| crystal | symmetry | case | theory | remark | result |
|---|---|---|---|---|---|
| TlHfS$_2$Cl | P2$_1$/m, no. 11 | -1.5% uniaxial strain along [010] | HISS | - | computed smallest direct gap 2.549 eV |
| Bi$_2$SbSe$_3$ | P$\bar{3}$m1, no. 164 | (0001) surface | r2SCAN+D4 | - | surface energy 0.1 J/m² |
| Ba$_2$CdPuO$_6$ | P2$_1$/c, no. 14 | - | r2SCAN shifted to the HSE06 gap | - | refractive index at long wavelengths 2.10; electronic permittivity 4.42; refractive index at 589 nm 2.17; birefringence at long wavelengths 0.025; birefringence at 589 nm 0.034; onset of direct absorption at 1 per μm 2.83 eV |
| Y$_2$Si$_2$O$_7$ (111) (thortveitite type)/Mo (110) interface | - | - | r2SCAN+rVV10 with HSE06 band edges | - | electron barrier 1.88 eV |
| Y$_2$Fe$_3$Al | R$\bar{3}$m, no. 166 | (0001) surface | r²SCAN | - | surface energy 1.5 J/m² |
| Ti5CrIr4 | P4/mmm | - | r²SCAN | - | states at the Fermi level 0.87 per eV per atom |
| hexagonal potassium bismuthide | P6$_3$/mmc, no. 194 | (20$\bar{2}$1) surface | r2SCAN+rVV10 | may be polar | surface energy 0.3 J/m² |
| B2Co2Er | I4/mmm, tetragonal | - | r²SCAN | - | bulk modulus 157 GPa |
| Pt2NiZn | I4/mmm | no spin | r²SCAN | - | energy relative to the ferromagnetic start 201.9 meV per Ni atom |
| LiH$_2$I | Cmcm, no. 63 | - | HSE | - | computed least direct gap 6.30 eV; computed band gap with spin-orbit coupling 5.87 eV; computed least direct gap with spin-orbit coupling 6.04 eV |
| CuC$_4$N$_2$H$_4$Cl$_2$ | C2/m, no. 12 | 2D sheet, 3 layers | r2SCAN+D3(BJ)-ATM | doubtful | electron effective mass 8.00 electron masses |
| Mg$_2$ZnAs$_2$ | P3m1, no. 156 | - | HSE | - | computed least direct gap 1.46 eV; computed band gap with spin-orbit coupling 1.07 eV |
| Ca$_3$Pt$_9$SiB$_2$ | P$\bar{3}$m1, no. 164 | - | r²SCAN | - | states at the Fermi level per eV per atom of its element (Ca 3d) 0.15; states at the Fermi level per eV per atom of its element (Pt 5d) 0.18; states at the Fermi level per eV per atom of its element (Si 3p) 0.20; states at the Fermi level per eV per atom of its element (B 2p) 0.30 |
| Rb4Y3PuO8 | R-3m | - | r2SCAN+U | - | mean Bader basin volume (Rb) 23.3 Å³; mean Bader basin volume (Y) 13.0 Å³; mean Bader basin volume (Pu) 18.6 Å³; mean Bader basin volume (O) 16.1 Å³ |
| Ta$_2$B (001) [I4/mcm] contact on CsPbBr$_3$ (010) [Pnma] | - | - | r2SCAN+rVV10 with HSE06 band edges | this method failed a lab check: a barrier's change between two metals on one substrate | hole barrier 1.00 eV |
| La$_3$MnPd$_{12}$ | P4/mmm, no. 123 | - | r²SCAN | - | bulk modulus 125 GPa |